At the r²SCAN+rVV10 level, C10H11N3O5 in P-1 shows an occupation n_2p per N atom of 3.2 and a VBM-referenced center of mass of the occupied N 2p partial DOS of -5.75 eV.

According to r²SCAN with spin–orbit coupling, monoclinic Ga$_3$Cs$_5$Se$_7$ in C2/m has an E$_g$ (r2SCAN+SOC) of 2.61 eV.

At the r²SCAN+U+rVV10 level, MoOSeCl7 in P-1 shows a hole mass along the b-axis of 7.5 mₑ.

According to r²SCAN with spin–orbit coupling, free holes in cubic Fe$_3$Mg$_4$Yb$_4$H$_{22}$ in P$\bar{4}$3m (remark: The undoped crystal's own electrons and holes change the coefficient by 10 μV/K or more up to 10²¹ per cm³ at 300 K, up to 10²¹ at 600 K and up to 10²¹ at 900 K, and the second set's often at heavier doping and lower temperature too. Those values, of which some even have their sign reversed, hang on the gap, and on giving electrons and holes the same relaxation time. r2SCAN can close a real gap. HSE06 gives these bands a gap of 1.35 eV; The holes are so heavy that they may hop rather than move in bands, which the calculation assumes) has a Seebeck coefficient at 900 K and a carrier concentration of 1e+18 cm⁻³ of -104 uV/K, a Seebeck coefficient at 900 K and a carrier concentration of 1e+19 cm⁻³ of -104 uV/K, a Seebeck coefficient at 900 K and a carrier concentration of 1e+20 cm⁻³ of -104 uV/K and a Seebeck coefficient at 900 K and a carrier concentration of 1e+21 cm⁻³ of -110 uV/K.

At the r²SCAN+U level, monoclinic Ni$_5$O$_8$ in C2/m shows a one-dimensional rms displacement of Ni atoms at 0 K of 0.035 Å and a one-dimensional rms displacement of O atoms at 0 K of 0.050 Å.

According to AM05, orthorhombic CuCoBa$_4$Si$_6$ in Fmm2 has a magnetization M of 0.02 Bohr magnetons per atom.

At the r²SCAN with spin–orbit coupling level, free holes in rhombohedral AlGeS in R$\bar{3}$m (remark: The undoped crystal's own electrons and holes change the coefficient by 10 μV/K or more up to 10¹⁸ per cm³ at 600 K and up to 10¹⁹ at 900 K, and the second set's often at heavier doping and lower temperature too. Those values hang on the gap, and on giving electrons and holes the same relaxation time. r2SCAN usually makes a gap too narrow. HSE06 gives these bands a gap of 0.78 eV) shows a peak relaxation-time-normalized power factor at room temperature of 4.7 ×10¹⁰ W/(m K² s), a peak relaxation-time-normalized power factor at 600 K of 14 ×10¹⁰ W/(m K² s) and a peak relaxation-time-normalized power factor at 900 K of 24 ×10¹⁰ W/(m K² s).

At the r²SCAN with HSE06 band edges level, Ta vacancy in AlTaO4 in C2/m (in the growth that favours it most) shows a formation energy (charge -4, Fermi level at VBM) of 19.05 eV and a formation energy (charge -5, Fermi level at VBM) of 22.54 eV.

According to rVV10, a sheet of BiAs3S6 in P21/m (1 layer) has a surface ionization potential (IP) of 5.52 eV.

At the r²SCAN+rVV10 with HSE06 band edges level, a tetragonal BaS$_3$(001)/tetragonal Cs$_2$HgO$_2$(001) stack shows a valence band offset (BaS$_3$ relative to Cs$_2$HgO$_2$) of -1.48 eV and a conduction band offset (BaS$_3$ relative to Cs$_2$HgO$_2$) of -2.43 eV.

According to r²SCAN, FeCuC in Pm has a ρ$_{calc}$ of 6.61 g/cc, an E$_{hull}$ (compound itself excluded from the hull) of 90 meV per atom, a cohesion energy of 5.30 eV per atom and a total DOS at the Fermi energy of 0.35 per eV per atom.

At the GGA-PBEsol level, monoclinic Ag$_2$Au$_6$Mn in C2/m shows a calculated bandgap energy of 0.00 eV.